We ran r2SCAN meta-GGA on a (331)-oriented surface of Mn2VAl in Fm-3m, No. 225 and found that its vacuum work function is 3.97 eV.

When a (10-10)-oriented surface of Cu2Au in P-3m1, No. 164 is calculated with r2SCAN meta-GGA, the vacuum work function is 4.98 eV.

When the (111) surface of CoPt3 in Pm-3m (6.6 Å film) is calculated with DFT (PBEsol), the vacuum work function is 5.50 eV.

We ran r2SCAN meta-GGA on a (10-10)-oriented surface of V2W in P63/mmc, No. 194 (t_film = 12.7 Å) and found that its vacuum work function is 4.54 eV.

When the (114) surface of Fe3Ni12Ge in P4/mmm is calculated with r2SCAN meta-GGA, the vacuum work function is 5.01 eV.

When a (0001)-oriented surface of 9R Li (t_film = 22.3 Å) is calculated with r2SCAN meta-GGA, the vacuum work function is 3.26 eV. Measurements on Li (phase not stated) find a work function of 2.9 eV (relatively uncertain value, field emission).

We ran DFT (PBEsol) on a slab model of the (100) surface of NbPd (≈9-Å-thick layer with the outermost Nb substituted by Ta, indices in the ordered crystal's lattice basis) and found that its vacuum work function is 4.63 eV.

We ran r2SCAN meta-GGA on a (100)-oriented surface of Sc2FeRh5B2 in P4/mbm, No. 127 (top layer half a plane of Sc, then Rh) and found that its vacuum work function is 3.93 eV.

We ran r2SCAN meta-GGA on a (11-20) film of Y2PtAs2 (about 8 Å thick (on the ordered crystal's own axes), with Ag for the outermost Pt) and found that its vacuum work function is 3.57 eV.

We ran HSE06 hybrid DFT on a (101)-oriented surface of SrRh2As2 in I4/mmm, No. 139 (t_film = 11.4 Å) and found that its vacuum work function is 4.29 eV.

When a (101)-oriented surface of Zr4ON in I41md, No. 109 (top layer O, then Zr) is calculated with r2SCAN meta-GGA, the vacuum work function is 3.55 eV.

We ran r2SCAN meta-GGA on a (114)-oriented surface of Hf4Al11Si in Pmmm, No. 47 (top layer Hf4Al11Si, then Hf4Al11Si) and found that its vacuum work function is 4.31 eV.